{"compound": "Ti2Ir", "space_group": "I4/mmm", "method": "r2SCAN", "volume per atom [Å^3/atom]": 15.2}
{"compound": "SrIn₂S₄", "space_group": "I422, No. 97", "method": "r2SCAN+D3(BJ)-ATM", "lowest zone-centre optic mode frequency (negative when imaginary) [cm^-1]": 53.81, "one-third of the trace of the high-frequency dielectric tensor": 5.166, "long-wavelength refractive index n∞ averaged over polarisation directions": 2.273, "birefringence Δn (ne − no)": 0.278}
{"compound": "Ca3Au7Si4", "space_group": "Imm2", "method": "r2SCAN", "ε2^inter(3 eV)": 15, "ε2^inter(5 eV)": 5.6}
{"compound": "AgBi2RuO6", "space_group": "R3", "method": "HSE06", "calculated energy gap [eV]": 1.68}
{"compound": "Ag₂B₄O₇", "space_group": "P1̄, No. 2", "method": "r2SCAN", "energy spacing of the two uppermost valence bands [eV]": 0.00}
{"compound": "BiIr₄S₈", "space_group": "C2/m, No. 12", "method": "r2SCAN", "unscreened Drude plasma frequency ħω_p [eV]": 1.74, "minimum unscreened plasma energy over polarizations [eV]": 0.16, "energy of the lowest plasmon mode [eV]": 22.33, "interband absorption edge [eV]": 0.68, "solar absorptivity of the opaque material [%]": 58, "light transmittance τv of a 10 nm layer [%]": 26}
{"compound": "LaAlH₆", "space_group": "R3̄m, No. 166", "system": "(011̄2) face, H-terminated, with 2 H beneath", "method": "r2SCAN", "surface energy σ [J/m2]": 0.93}
{"compound": "Ca₆ZrS₈", "space_group": "Fm3̄m, No. 225", "system": "electron carriers", "method": "HSE06 + SOC", "max. power factor/τ (T = 300 K) [×10¹⁰ W/(m K² s)]": 12, "max. power factor/τ (T = 600 K) [×10¹⁰ W/(m K² s)]": 32, "max. power factor/τ (T = 900 K) [×10¹⁰ W/(m K² s)]": 47}
{"compound": "orthorhombic TaB (001)/monoclinic Lu₂SiO₅ (201̄) Schottky contact", "method": "r2SCAN+rVV10 with HSE06 band edges", "remark": "this method failed a lab check: a barrier's change between two metals on one substrate", "electron injection barrier [eV]": 1.95, "hole injection barrier [eV]": 4.57}
{"compound": "AgIn₆Sn₂", "space_group": "C2/m, No. 12", "method": "r2SCAN", "reflectivity at 450 nm [%]": 83, "reflectivity at 550 nm [%]": 83, "reflectivity at 633 nm [%]": 82, "reflectivity at 650 nm [%]": 82}
{"compound": "Sr₃MgAg₃", "space_group": "C2/m, No. 12", "method": "r2SCAN", "density of states at the Fermi level [per eV per atom]": 0.52}
{"compound": "AsI₃F₆", "space_group": "P1̄, No. 2", "method": "r2SCAN+rVV10", "number of electrons in occupied 2p states per F atom": 5.5, "mean energy of the filled fluorine 2p states measured from the valence band edge [eV]": -4.65}
{"compound": "Zn₅SeTe₄", "space_group": "I4̄m2, No. 119", "method": "r2SCAN", "volume per atom [Å^3/atom]": 27.3}
{"compound": "Ba₂₀Ga₅Ir₇O₄₄", "space_group": "Pm, No. 6", "method": "r2SCAN", "net magnetization [μB/atom]": 0.00}
{"compound": "Sc₃Zn₃O", "space_group": "Fd3̄m, No. 227", "system": "(100) face, terminated by half a plane of Sc, with Sc beneath", "method": "r2SCAN", "average surface energy [J/m2]": 1.75, "mean tensile surface stress τ (in-plane average) [N/m]": 1.0}
{"compound": "HfW₂O₈", "space_group": "P2₁3, No. 198", "system": "holes", "method": "HSE06 + SOC", "remark": "The holes are so heavy that they may hop rather than move in bands, which the calculation assumes", "max. power factor/τ (T = 300 K) [×10¹⁰ W/(m K² s)]": 10, "max. power factor/τ (T = 600 K) [×10¹⁰ W/(m K² s)]": 9.6, "max. power factor/τ (T = 900 K) [×10¹⁰ W/(m K² s)]": 8.3}
{"compound": "KRhSe2", "space_group": "R-3m", "system": "-1% uniaxial strain along [0001]", "method": "HSE06", "average lateral strain [%]": 0.203}
{"compound": "Ti4CuInN2", "space_group": "P-6m2", "method": "PBEsol", "lowest zone-centre optic mode frequency (negative when imaginary) [cm^-1]": 69.62, "phonon resistivity ρph perpendicular to c at T = 300 K [micro-ohm cm]": 55.66, "c-axis electron-phonon resistivity at 300 K [micro-ohm cm]": 103.4, "λe-ph": 0.788, "electron mean free path (EMFP) at 300 K [nm]": 3.167}
{"compound": "beta-Ga₂O₃", "system": "oxygen–gallium divacancy", "method": "PBE0", "remark": "v_Ga–v_O can rearrange into a lower defect; the host may rearrange around v_Ga(-2); v_Ga can rearrange into a lower defect", "pair binding energy ((V_Ga-V_O)⁰ from V_Ga⁻² + V_O⁺², positive means attraction) [eV]": 3.26}
{"compound": "BaRuRhGe₂", "space_group": "I4̄m2, No. 119", "method": "r2SCAN", "remark": "metallic, and in good metals electrons carry most of the heat", "bulk/shear modulus ratio": 1.44, "vl [km/s]": 4.20, "shear wave velocity [km/s]": 2.52, "average speed of sound [km/s]": 2.79, "Debye temperature [K]": 300, "lower limit of lattice thermal conductivity [W/m·K]": 0.67}
{"compound": "cubic TaN (100) covered by cubic LaPd₃ (100)", "method": "r2SCAN+rVV10", "interfacial work of separation [J/m2]": 2.46, "minimum distance across the interface d_min [Å]": 2.29, "ΔΦ (LaPd₃ relative to TaN) [eV]": 1.67}
{"compound": "Er₂Al", "space_group": "Pnma, No. 62", "system": "(010) face", "method": "r2SCAN", "E_vac − EF [eV]": 3.65}
{"compound": "tetragonal AgInSe₂", "method": "r2SCAN+rVV10", "E_f [eV atom⁻¹]": -0.50, "measured": "formation enthalpy -241.8 kJ/mol"}
{"compound": "NbRuCu", "space_group": "P6₃/mmc, No. 194", "method": "MACE-MPA-0 (machine-learned potential)", "C44 [GPa]": 33.34, "Hill-averaged Poisson ratio": 0.381, "polycrystalline longitudinal sound velocity [km/s]": 5.643, "polycrystalline shear wave velocity [km/s]": 2.477, "Debye temperature (elastic) [K]": 341.4}